{"compound": "LaMg9Pd3 intermetallic", "space_group": "No. 12", "method": "r²SCAN", "DOS(E_F) [per eV per atom]": 0.49}
{"compound": "calcium nickel phosphide CaNi3P2", "space_group": "No. 12", "method": "r²SCAN", "DOS(E_F) [per eV per atom]": 0.52}